DFT results

[r²SCAN] Sc6Ni5Ga [Cmmm]: compression modulus = 111 GPa
[r²SCAN] gallium nitride GaN, nitrogen-site vacancy adjacent to a calcium atom occupying a gallium lattice site: lowest obtained energy ΔE_min at 3.23 Å defect spacing and charge +2, measured from the closest-pair configuration = 0.89 eV, lowest obtained energy ΔE_min at 3.73 Å defect spacing and charge +2, measured from the closest-pair configuration = 1.22 eV, lowest obtained energy ΔE_min at 3.74 Å defect spacing and charge +2, measured from the closest-pair configuration = 1.29 eV, lowest obtained energy ΔE_min at 4.54 Å defect spacing and charge +2, measured from the closest-pair configuration = 1.28 eV
[r²SCAN] Ag-Au-Zn compound AgAu6Zn2 [P-62m, No. 189]: mean imaginary part of the interband dielectric function from 800 to 2500 nm = 49
[r²SCAN] hafnium tantalum carbide Hf2TaC3 [Pnma, No. 62]: imaginary part of the interband dielectric function at 3 eV = 11, imaginary part of the interband dielectric function at 5 eV = 12
[r²SCAN] Ca-Ni-Al compound CaNi2Al [Fm-3m, No. 225], (331) face, spin-unpolarized: work function Φ = 2.38 eV
[r²SCAN] Sr2PdO8H8 [P2_1/c, No. 14]: energy above hull (E_hull) = 0.0 meV per atom, cohesive energy = 4.07 eV/atom, theoretical density = 3.86 g/cm^3
[r²SCAN] CaPuTiO6 [P-31c]: in-plane (ab) electron effective mass = 13 mₑ, m_e* along c = 37 mₑ
[HSE06 + SOC] NaKS2O7 [P-1, No. 2], n-type conduction: Seebeck coefficient at 900 K and a carrier concentration of 1e+18 cm⁻³ = -563 uV/K, Seebeck coefficient at 900 K and a carrier concentration of 1e+19 cm⁻³ = -366 uV/K, Seebeck coefficient at 900 K and a carrier concentration of 1e+20 cm⁻³ = -179 uV/K